First-principles data

According to r2SCAN with HSE06's shift, amorphous Si₀.₃₈C₀.₃₃N₀.₂₉ (mass density 2.188 g cm⁻³) (remark: a learned potential made the glass; this method failed a lab check: refractive index) has a n (λ = 633 nm) of 2.374.
According to r2SCAN with HSE06's shift, amorphous Si₀.₇₆N₀.₂₄ (mass density 2.488 g cm⁻³) (remark: a learned potential made the glass; this method failed a lab check: refractive index) has a n (λ = 633 nm) of 3.476.
According to r2SCAN with HSE06's shift, amorphous Sn₀.₇₄Zn₀.₁₇Ge₀.₀₉O₁.₈₃ (remark: a learned potential made the glass) has a n (λ = 633 nm) of 2.050.
At the r2SCAN with HSE06's shift level, amorphous In₀.₈₄Sn₀.₀₆Ga₀.₀₅Zn₀.₀₅O₁.₅₀₅ (remark: a learned potential made the glass) shows a n (λ = 633 nm) of 2.145.
At the r2SCAN with HSE06's shift level, amorphous Ga₀.₅₉Sn₀.₄₁O₁.₇₀₅ (remark: a learned potential made the glass) shows a n (λ = 633 nm) of 1.992.
At the r2SCAN with HSE06's shift level, amorphous Ga₀.₇₂In₀.₁₅Sn₀.₁₃O₁.₅₆₅ (remark: a learned potential made the glass) shows a n (λ = 633 nm) of 1.967.
According to r2SCAN with HSE06's shift, amorphous In₀.₃₆Zn₀.₃₅Ge₀.₂₉O₁.₄₇ (remark: a learned potential made the glass) has a n (λ = 633 nm) of 1.985.
At the r2SCAN with HSE06's shift level, amorphous In₀.₄₂Ga₀.₃₂Sn₀.₂₆O₁.₆₃ (remark: a learned potential made the glass) shows a n (λ = 633 nm) of 2.053.